Calculated properties

monoclinic Ba8S3Sb2Te2 [No. 12] was studied in r2SCAN+rVV10, where its cell volume V (Z = 2) equals 1220 Å³. Ba3Lu2O6 [I4/mmm] was studied in PBEsol, where its cell volume (Z = 2) equals 387.4 Å³. orthorhombic Cu2KNbS4 [No. 40] was studied in r2SCAN, where its volume of the unit cell (32 atoms) equals 755.2 Å³. Ti6AgAl [P-6m2] was studied in r2SCAN, where its unit cell volume equals 134.5 Å³ and its number of atoms in the cell equals 8. rhombohedral Ni2Ti2Zn3 [No. 166] was studied in r2SCAN, where its conventional cell volume (hexagonal axes) equals 288.9 Å³ and its number of formula units Z equals 3. Within PET-MAD-S 1.6 (machine-learned potential), hexagonal C2HfSi [No. 186] is found to have a volume of the conventional unit cell (Z = 2) of 104.9 Å³. trigonal GaGeSbSe [No. 156] was studied in LDA, where its unit cell volume (Z = 1) equals 101.5 Å³. tetragonal Ba2ScSr [No. 99] was studied in r2SCAN+SOC, where its unit cell volume equals 198.2 Å³, its number of atoms in the cell equals 4 and its volume per atom equals 49.54 Å³. tetragonal CoNb2Ru [No. 123] was studied in MS-PBEl, where its volume of the conventional unit cell (Z = 1) equals 59.24 Å³. monoclinic Pb2SSeSn2Te2 [No. 6] was studied in HSE06, where its unit-cell volume equals 243.1 Å³ and its number of formula units Z equals 1. orthorhombic AgGaNi4 [No. 65] was studied in MACE-MPA-0 (machine-learned potential), where its unit cell volume equals 149.8 Å³ and its number of atoms in the cell equals 12. Within N12, monoclinic O6Pb2Sn [No. 12] is found to have a cell volume of 253.5 Å³ and a number of formula units Z of 2. tetragonal CLaMo2Si2 [No. 123] was studied in rVV10, where its volume of the conventional unit cell (6 atoms) equals 100.5 Å³. hexagonal Ru12Sc2Si7 [No. 174] was studied in r2SCAN, where its volume of the conventional unit cell (21 atoms) equals 301.6 Å³. Within PBEsol, BaSrPd2Al4 [Amm2] is found to have a unit cell volume of 364.7 Å³, a number of formula units Z of 2 and a volume per atom of 22.79 Å³. Ti2SnB [P63/mmc] was studied in r2SCAN, where its unit cell volume (8 atoms) equals 127.9 Å³.